Simulation summary

## zircon-type hafnium silicate, B_Si
HSE06 results
(+/0) donor level above the valence band: 0.65 eV
donor ionization energy (+/0): 6.59 eV
acceptor ionization energy (0/−): 1.15 eV
(0/−) acceptor level below the conduction band: 6.09 eV

## Zr6Co16Ge7 (space group Fm-3m)
r2SCAN results
⟨q_Bader⟩(Zr): 1.44 e
⟨q_Bader⟩(Co): -0.36 e
⟨q_Bader⟩(Ge): -0.41 e